Q: What does PET-OMat-S+D3(BJ) (machine-learned potential) give for monoclinic V2CaO6 (space group C2/m, monoclinic)?
A: The unit cell volume (18 atoms) is 252.8 Å³.

Q: What does SCAN+rVV10 give for cubic SrNaAs (space group F-43m, cubic)?
A: The cell volume V is 368.4 Å³, the number of formula units Z is 4 and the volume per atom is 30.70 Å³.

Task: estimate the rigid-ion Morse (force field) result for SnGe2O6 (space group C2).
Answer: unit cell volume 326.4 Å³, number of atoms in the cell 18 and volume per atom 18.13 Å³

Task: estimate the PBEsol+D3 result for AlGa3P4 (space group P-43m).
Answer: unit cell volume 162.4 Å³ and number of formula units Z 1

Q: What does r2SCAN meta-GGA give for tetragonal AgScC (space group P4/mmm, tetragonal)?
A: The unit cell volume is 132.0 Å³ and the number of formula units Z is 3.

Task: estimate the DFT-LDA result for YInGa2O6 (space group R3).
Answer: cell volume (hexagonal axes) 329.2 Å³, number of atoms in the cell 30 and volume per atom 10.97 Å³

Q: What does DFT-LDA give for tetragonal Al3PtCo2 (space group P4/mmm, tetragonal)?
A: The cell volume (6 atoms) is 71.91 Å³.

Task: estimate the MACE-MPA-0 (machine-learned potential) result for CdZn2O3 (space group Cm).
Answer: volume of the conventional unit cell 331.1 Å³ and number of formula units Z 4

Task: estimate the r2SCAN meta-GGA result for tetragonal K2PI5 (space group I4mm, tetragonal).
Answer: volume of the conventional unit cell 699.0 Å³, number of formula units Z 2 and volume per atom 43.69 Å³

Task: estimate the revPBE result for B20 MnSi (space group P213).
Answer: cell volume V 93.44 Å³ and number of atoms in the cell 8

Task: estimate the r2SCAN meta-GGA result for monoclinic BiSc6As2Se3 (space group C2/m, monoclinic).
Answer: unit cell volume (24 atoms) 518.2 Å³

Q: What does PBE+U give for hexagonal MnBe3KF9 (space group P-6c2, hexagonal)?
A: The volume of the conventional unit cell is 393.4 Å³ and the number of formula units Z is 2.

Task: estimate the r2SCAN+D4 result for triclinic Ta2VO15As3 (space group P-1, triclinic).
Answer: unit cell volume (42 atoms) 498.5 Å³

Task: estimate the PET-OMat-S (machine-learned potential) result for rhombohedral Rh3La (space group R-3m, rhombohedral).
Answer: unit-cell volume (hexagonal axes, 36 atoms) 662.6 Å³ and volume per atom 18.41 Å³

Task: estimate the r2SCAN meta-GGA result for Sr2Sn3O8 (space group C2/m).
Answer: cell volume V 390.7 Å³, number of formula units Z 2 and volume per atom 15.03 Å³

Q: What does HSE06 hybrid DFT give for orthorhombic Cs2SiP2 (space group Ibam, orthorhombic)?
A: The unit cell volume is 672.4 Å³, the number of formula units Z is 4 and the volume per atom is 33.62 Å³.

Q: What does r2SCAN+rVV10 give for cubic RhThAs (space group F-43m, cubic)?
A: The unit-cell volume (Z = 4) is 271.0 Å³.

Q: What does SevenNet-l3i5 (machine-learned potential) give for MnP-type MoAs (space group Pnma)?
A: The volume of the unit cell is 131.6 Å³, the number of formula units Z is 4 and the volume per atom is 16.45 Å³.

Q: What does revPBE give for trigonal AlCaLiF6 (space group P-31c, trigonal)?
A: The unit cell volume is 227.3 Å³ and the number of atoms in the cell is 18.

Task: estimate the rVV10 result for monoclinic As4S3Te3 (space group C2/m, monoclinic).
Answer: conventional cell volume (20 atoms) 521.8 Å³

Q: What does MACE-MPA-0 (machine-learned potential) give for monoclinic Ga2AlIn9As12 (space group Cm, monoclinic)?
A: The unit-cell volume (Z = 2) is 1355 Å³.

Task: estimate the r2SCAN meta-GGA result for cubic double perovskite BiNaRb2F6.
Answer: unit cell volume 724.8 Å³ and number of formula units Z 4

Task: estimate the r2SCAN meta-GGA result for CsRbCl2 (space group P4/mmm).
Answer: cell volume (4 atoms) 131.9 Å³

Q: What does r2SCAN+D4 give for hexagonal SbSeCl (space group P63mc, hexagonal)?
A: The cell volume (6 atoms) is 169.4 Å³.

Task: estimate the MACE-MPA-0 (machine-learned potential) result for Heusler AlRu2Ti (space group Fm-3m, cubic).
Answer: unit cell volume (Z = 4) 228.0 Å³ and volume per atom 14.25 Å³

Q: What does mBEEF give for orthorhombic SnSi5C2 (space group Amm2, orthorhombic)?
A: The volume of the conventional unit cell is 250.2 Å³, the number of formula units Z is 2 and the volume per atom is 15.64 Å³.

Task: estimate the r2SCAN+rVV10 result for tetragonal CaTe3 (space group P4/mmm, tetragonal).
Answer: conventional cell volume (4 atoms) 129.1 Å³ and volume per atom 32.28 Å³

Task: estimate the PET-OMAD-S (machine-learned potential) result for Ti3CN2 (space group Cm).
Answer: volume of the unit cell 117.1 Å³ and number of formula units Z 2

Task: estimate the r2SCAN+rVV10 result for monoclinic Mo2HfO8 (space group C2/m, monoclinic).
Answer: cell volume V (Z = 2) 311.3 Å³ and volume per atom 14.15 Å³

Q: What does HSE06 hybrid DFT give for Mg2GeO4 (space group Cmc21)?
A: The unit cell volume (Z = 4) is 261.7 Å³ and the volume per atom is 9.347 Å³.

Q: What does SG4 give for cubic HfRbCsCl6 (space group F-43m, cubic)?
A: The unit-cell volume (36 atoms) is 1117 Å³.

Task: estimate the MS2 result for ScNiGa5 (space group P4/mmm).
Answer: unit cell volume (7 atoms) 111.0 Å³